First-principles data

SevenNet-l3i5 (machine-learned potential) run on Mn3P (I-4) finished: conventional cell volume (32 atoms) = 350.0 Å³, volume per atom = 10.94 Å³
r2SCAN+rVV10 run on Pd3Te4V (P-43m) finished: conventional cell volume = 211.6 Å³, number of atoms in the cell = 8
r2SCAN run on Al3Mg10Tl (Cm) finished: conventional cell volume (Z = 2) = 601.7 Å³, volume per atom = 21.49 Å³
r2SCAN run on VGe (Pnma) finished: conventional cell volume = 119.0 Å³, number of formula units Z = 4, volume per atom = 14.87 Å³
PET-OMAD-S+D3(BJ) (machine-learned potential) run on BaBiAgSSe2 (Cmcm) finished: conventional cell volume = 588.2 Å³, number of formula units Z = 4
SCAN+rVV10 run on F6LiNRb2 (Fm-3m) finished: conventional cell volume (40 atoms) = 501.5 Å³, volume per atom = 12.54 Å³
PET-MAD-S 1.6 (machine-learned potential) run on Al2As3In4N3 (Cm) finished: conventional cell volume = 463.0 Å³, number of formula units Z = 2
r2SCAN run on MnOSbSm (P4/nmm) finished: conventional cell volume (8 atoms) = 163.0 Å³
HSE06 run on Mn2N (dimanganese nitride) (P63/mmc) finished: conventional cell volume (Z = 2) = 50.91 Å³, volume per atom = 8.485 Å³
r2SCAN+rVV10 run on SeTe3TiV (P3m1) finished: conventional cell volume (6 atoms) = 153.6 Å³, volume per atom = 25.59 Å³
r2SCAN run on Zn3Al5 (P2/m) finished: conventional cell volume = 123.7 Å³, number of atoms in the cell = 8
EAM (force field) run on AgCo (Cmmm) finished: conventional cell volume = 57.19 Å³, number of atoms in the cell = 4
HSE06 run on Li2O12P4Sr (P1) finished: conventional cell volume (19 atoms) = 255.0 Å³, volume per atom = 13.42 Å³
SevenNet-0 (machine-learned potential) run on β-As2BaZn2 finished: conventional cell volume (Z = 2) = 235.7 Å³, volume per atom = 23.57 Å³
r2SCAN run on Ba2BiIrO6 (P-1) (remark: doubtful) finished: conventional cell volume = 152.8 Å³, number of formula units Z = 1
r2SCAN run on BrCsCu2I2 (Cmcm) finished: conventional cell volume (Z = 4) = 814.8 Å³, volume per atom = 33.95 Å³